Calculated properties

Formula & Symmetry & Theory & Computed least direct gap [eV] \\
\hline
Bi2CdO4 (bismuth cadmium oxide) & P42/mbc & hybrid DFT (HSE06) & 3.81 \\